compound	symmetry	case	functional	result
AgSeO3	P21/m, no. 11	keeping the AgTeO3 lattice	GGA-PBEsol	shear modulus (Hill average) 20.55 GPa; Young's modulus (Hill average) 50.93 GPa; Poisson's ratio (Hill average) 0.239; longitudinal speed of sound in a polycrystal 3.231 km/s; transverse speed of sound in a polycrystal 1.892 km/s
Ta4Mn	I4/m, no. 87	-	PET-OMat-S (machine-learned potential)	shear modulus (Hill average) 57.77 GPa; Young's modulus (Hill average) 158.0 GPa; elastic constant C11 263.7 GPa; elastic constant C12 156.7 GPa; elastic constant C13 163.2 GPa; elastic constant C33 294.0 GPa